Computed values

Cu3TeS3Cl (R3m, No. 160) by PBEsol, harmonic → PBEsol highest phonon frequency ω_max 362 cm^-1, largest imaginary phonon frequency from PBEsol (shown as negative, 0 if none) 0 cm^-1, lowest optical phonon frequency at Γ (PBEsol, negative if imaginary) 57 cm^-1, phonon band centre of the Cu sublattice (DFT-PBEsol) 110 cm^-1, one-dimensional root mean square displacement of copper atoms at 298 K (PBEsol) 0.170 Å
DyIrSi3 (I4mm) by PBEsol, harmonic → PBEsol highest phonon frequency ω_max 469 cm^-1, largest imaginary phonon frequency from PBEsol (shown as negative, 0 if none) 0 cm^-1, PBEsol frequency of the lowest zone-center optical mode (imaginary given as negative) 94 cm^-1, phonon band centre of the Ir sublattice (DFT-PBEsol) 141 cm^-1, one-dimensional root mean square displacement of iridium atoms at 298 K (PBEsol) 0.063 Å, one-dimensional root mean square displacement of iridium atoms at 0 K (PBEsol) 0.0282 Å